Simulation summary

hexagonal ordered Ti3In0.5Al0.5 (P-6m2) by r2SCAN => bare intraband plasma frequency ħω_p 1.72 eV, minimum unscreened plasma energy over polarizations 1.61 eV, lowest bulk plasmon energy 15.65 eV, solar absorptivity of the opaque material 42 %, fraction of daylight transmitted by a 10-nm-thick film 22 %, spectral width of the hyperbolic regime 0.00 eV
hexagonal Zr6PtSe2 (zirconium platinum selenide) (P-62m) by r2SCAN => bare intraband plasma frequency ħω_p 2.96 eV, minimum unscreened plasma energy over polarizations 1.55 eV, lowest bulk plasmon energy 11.54 eV, plasmonic quality factor −ε1/ε2 at 633 nm 0.04, solar absorptivity of the opaque material 40 %, fraction of daylight transmitted by a 10-nm-thick film 19 %